Q: What does DFT (r2SCAN) give for V3W [Fm-3m]?
A: The unit cell volume is 224.2 Å³ and the number of atoms in the cell is 16.

Task: estimate the PET-OMat-S (machine-learned potential) result for cubic SnTe2 [No. 227].
Answer: unit cell volume 1592 Å³ and number of atoms in the cell 48